First-principles data

BeK<sub>2</sub>Rb<sub>2</sub>As<sub>2</sub> in R-3m | r²SCAN+rVV10 shifted to the HSE06 gap | computed onset–gap separation (E<sub>onset</sub> − E<sub>gap</sub>): 0.89 eV | threshold energy for direct absorption of 10 per micrometer: 2.69 eV | α<sub>direct</sub> at λ = 589 nm: 0.45 per μm | ideal solar cell efficiency for a 0.5 μm thick absorber with direct absorption only: 12.5 %
vertical zirconium diselenide/W<sub>0.75</sub>Mo<sub>0.25</sub>S<sub>2</sub> heterostructure of monolayers | r²SCAN+rVV10 with HSE06 band edges (remark: this method failed a lab check: barrier for holes) | hole barrier from W0.75Mo0.25S2 into ZrSe2: 0.0160 eV
glassy Hf<sub>0.51</sub>Ti<sub>0.39</sub>Zr<sub>0.1</sub>O<sub>2</sub> | r²SCAN+rVV10 (remark: a learned potential made the glass; this method failed its lab check; its conductivities tend to be low) | Allen–Feldman κ at 100 K: 0.401 W m-1 K-1 | Allen–Feldman κ at 150 K: 0.576 W m-1 K-1 | Allen–Feldman κ at 200 K: 0.711 W m-1 K-1 | Allen–Feldman κ at 250 K: 0.811 W m-1 K-1 | Allen–Feldman κ at 400 K: 0.978 W m-1 K-1 | Allen–Feldman κ at 500 K: 1.03 W m-1 K-1
La5IrS4 in I4/mmm | r²SCAN+rVV10 | plasma frequency: 3.25 eV | v<sub>F</sub>,rms: 3.97 ×10⁵ m/s | figure of merit ρ<sub>0λ</sub>: 21.0 ×10⁻¹⁶ Ω m² | ħω_p,min: 2.46 eV | maximum Drude plasma frequency: 3.58 eV | electrical resistivity times electron mean free path (ρ·λ) for transport along the best axis: 17.8 ×10⁻¹⁶ Ω m²
AuBa<sub>2</sub>As in Fm-3m | r²SCAN+rVV10 | B/G ratio: 1.73 | longitudinal acoustic velocity: 3.18 km/s | transverse speed of sound: 1.82 km/s | average elastic wave velocity v<sub>m</sub>: 2.02 km/s | Θ<sub>D</sub>: 191 K | minimum lattice contribution to the thermal conductivity: 0.38 W m-1 K-1
SbCl2Br in P1 | GW (G0W0@r²SCAN) | computed electronic band gap: 3.72 eV
C15 Pt<sub>2</sub>La(110) surface in Fd-3m, terminated by a half layer of Pt over LaPt | DFT (r2SCAN) | half the trace of the surface stress tensor (tensile positive): 0.9 N/m
monoclinic indium(II) selenide in C2/m | r²SCAN+rVV10 | crystallographic density D<sub>x</sub>: 6.04 g cm⁻³ | formation energy with respect to competing phases: 14 meV/atom | E<sub>coh</sub>: 3.31 eV atom⁻¹; vs experimental value: InSe (rhombohedral, R3m): density 5.59 g/cm³
Na<sub>3</sub>NpO<sub>6</sub>H<sub>2</sub> in Fdd2 | r²SCAN shifted to the HSE06 gap | threshold energy for direct absorption of 1 per micrometer: 4.40 eV | computed onset–gap separation (E<sub>onset</sub> − E<sub>gap</sub>): 0.82 eV | threshold energy for direct absorption of 10 per micrometer: 4.72 eV | α<sub>direct</sub> at λ = 589 nm: 0.00 per μm | ideal solar cell efficiency for a 0.5 μm thick absorber with direct absorption only: 0.4 %
double-layer Bi<sub>2</sub>SeS<sub>2</sub> | r²SCAN+rVV10 (remark: this method failed a lab check: work of separation) | work of separation W<sub>sep</sub>: 0.272 J m⁻²
Co<sub>2</sub>LiRbBr<sub>8</sub> in P-1 | r²SCAN+U+rVV10 | m*<sub>DOS</sub> (electrons): 12 m_e | effective conduction band density of states (300 K): 1.1e+21 cm⁻³ | energy offset of the next same-spin conduction band: 0.01 eV | m<sub>h</sub>: 5.0 m_e | density of states effective mass of holes: 7.7 m_e | valence-band effective DOS at room temperature: 5.4e+20 cm⁻³
TaMoWC<sub>3</sub> in P-6 | HISS | computed electronic band gap: 0.00 eV
AgLaF<sub>4</sub> in P4/mmm | HSEsol | V/N: 15.6 Å3/atom
Rb2ZrF4Cl2 in C2/m | DFT (r2SCAN) | lowest q = 0 optical phonon frequency ν<sub>opt</sub> (minus sign if imaginary): 31.23 cm-1 | average electronic part of the relative permittivity: 2.333 | n<sub>∞</sub> (orientational average): 1.527
auric chloride (AuCl<sub>3</sub>) in P2<sub>1</sub>/c, uniaxial strain ∥ [100]: -0.5% | GW (G0W0@r²SCAN) | computed electronic band gap: 3.59 eV
Co<sub>2</sub>Ca<sub>3</sub>O<sub>5</sub> in C2/m | r²SCAN+U | ΔH<sub>f</sub>: -2.42 eV atom⁻¹